First-principles data

[r2SCAN] orthorhombic Ga2K2As2O7 (Imm2, orthorhombic): EFG tensor eigenvalue Vzz for Ga = -2.78 ×10²¹ V/m², EFG asymmetry parameter η at the Ga site = 0.72, magnitude of the Ga quadrupole coupling constant = 11.5 MHz, highest-frequency Ga NQR line = 6.22 MHz, EFG tensor eigenvalue Vzz for As = -24.6 ×10²¹ V/m², EFG asymmetry parameter η at the As site = 0.12
[r2SCAN+rVV10] BaYAuTe3 (C2/m): EFG tensor eigenvalue Vzz for Ba = -4.95 ×10²¹ V/m², EFG asymmetry parameter η at the Ba site = 0.72, magnitude of the Ba quadrupole coupling constant = 28.3 MHz, highest-frequency Ba NQR line = 15.3 MHz, EFG tensor eigenvalue Vzz for Y = 2.49 ×10²¹ V/m², EFG asymmetry parameter η at the Y site = 0.32
[r2SCAN] tetragonal SnPt6Mg (P4/mmm, tetragonal): EFG tensor eigenvalue Vzz for Mg = -0.03 ×10²¹ V/m², EFG tensor eigenvalue Vzz for Sn = 1.77 ×10²¹ V/m², EFG asymmetry parameter η at the Sn site = 0.00
[r2SCAN] orthorhombic CdRaF4 (Cmc2_1, orthorhombic): EFG tensor eigenvalue Vzz for Ra = 29.3 ×10²¹ V/m², EFG asymmetry parameter η at the Ra site = 0.48, EFG tensor eigenvalue Vzz for Cd = -2.96 ×10²¹ V/m², EFG asymmetry parameter η at the Cd site = 0.48
[r2SCAN] orthorhombic MnEuOSe (Cmc2_1, orthorhombic): EFG tensor eigenvalue Vzz for Se = -5.93 ×10²¹ V/m², EFG asymmetry parameter η at the Se site = 0.13
[r2SCAN] BaGeF (R-3m): EFG tensor eigenvalue Vzz for Ba = -0.69 ×10²¹ V/m², EFG asymmetry parameter η at the Ba site = 0.00, magnitude of the Ba quadrupole coupling constant = 3.93 MHz, highest-frequency Ba NQR line = 1.97 MHz, EFG tensor eigenvalue Vzz for Ge = -9.04 ×10²¹ V/m², EFG asymmetry parameter η at the Ge site = 0.00
[r2SCAN+rVV10] monoclinic C12H13ClN2O4 (P2_1, monoclinic): EFG tensor eigenvalue Vzz for Cl = 34.3 ×10²¹ V/m², EFG asymmetry parameter η at the Cl site = 0.08, magnitude of the Cl quadrupole coupling constant = 67.7 MHz, highest-frequency Cl NQR line = 33.9 MHz
[r2SCAN] tetragonal Au4MgY5 (P4/mmm, tetragonal): EFG tensor eigenvalue Vzz for Mg = 0.32 ×10²¹ V/m², EFG asymmetry parameter η at the Mg site = 0.00, magnitude of the Mg quadrupole coupling constant = 1.55 MHz, highest-frequency Mg NQR line = 0.465 MHz
[r2SCAN+rVV10] monoclinic MnAgSrTe3 (P2_1/m, monoclinic): EFG tensor eigenvalue Vzz for Mn = -1.03 ×10²¹ V/m², EFG asymmetry parameter η at the Mn site = 0.98, magnitude of the Mn quadrupole coupling constant = 8.20 MHz, highest-frequency Mn NQR line = 2.18 MHz
[r2SCAN+rVV10] triclinic C10H8N14Zn (P-1, triclinic): EFG tensor eigenvalue Vzz for Zn = -4.08 ×10²¹ V/m², EFG asymmetry parameter η at the Zn site = 0.25, magnitude of the Zn quadrupole coupling constant = 12.0 MHz, highest-frequency Zn NQR line = 3.56 MHz
[r2SCAN] Fe2TiSn (P4/mmm): EFG tensor eigenvalue Vzz for Sn = 9.80 ×10²¹ V/m², EFG asymmetry parameter η at the Sn site = 0.00
[r2SCAN] SnTi3C2 MAX phase (P6_3/mmc, hexagonal): EFG tensor eigenvalue Vzz for Sn = -29.1 ×10²¹ V/m², EFG asymmetry parameter η at the Sn site = 0.00, EFG tensor eigenvalue Vzz for C = 0.40 ×10²¹ V/m², EFG asymmetry parameter η at the C site = 0.00
[r2SCAN] Pd2Pt6Al (P42/mnm): EFG tensor eigenvalue Vzz for Pd = -1.22 ×10²¹ V/m², magnitude of the Pd quadrupole coupling constant = 19.4 MHz, EFG tensor eigenvalue Vzz for Al = -0.28 ×10²¹ V/m², EFG asymmetry parameter η at the Al site = 0.02
[r2SCAN+rVV10] monoclinic C2H7BaO8P (P2_1/c, monoclinic): EFG tensor eigenvalue Vzz for Ba = -5.10 ×10²¹ V/m², EFG asymmetry parameter η at the Ba site = 0.70, magnitude of the Ba quadrupole coupling constant = 29.1 MHz, highest-frequency Ba NQR line = 15.7 MHz, EFG tensor eigenvalue Vzz for P = 3.70 ×10²¹ V/m², EFG asymmetry parameter η at the P site = 0.67
[r2SCAN+rVV10] tetragonal AgK5O2Se (P4/mmm, tetragonal): EFG tensor eigenvalue Vzz for Se = 0.45 ×10²¹ V/m², EFG asymmetry parameter η at the Se site = 0.00
[r2SCAN] monoclinic Mg6Y3Ca (P2_1/m, monoclinic): EFG tensor eigenvalue Vzz for Ca = -0.86 ×10²¹ V/m², EFG asymmetry parameter η at the Ca site = 0.13, magnitude of the Ca quadrupole coupling constant = 0.853 MHz, highest-frequency Ca NQR line = 0.182 MHz